Computed values

When CrFe3W2 in R-3m, rhombohedral is calculated with r2SCAN, the energy above the convex hull is 196 meV atom⁻¹, the cohesive energy of the solid is 5.37 eV atom⁻¹, the total density of states (TDOS) at EF is 1.30 per eV per atom, the bare Sommerfeld coefficient is 18.36 mJ/(mol K²), the ρ_calc is 12.85 g/cc and the SOC-corrected formation energy is 0.201 eV atom⁻¹.